Na2CmF6 (P-3, trigonal) by r2SCAN => E_hull 0.0 meV per atom, cohesion energy 4.54 eV atom⁻¹, mass density 6.08 g cm⁻³, net magnetic moment 6 μB per formula unit, formation enthalpy with spin-orbit coupling -3.330 eV atom⁻¹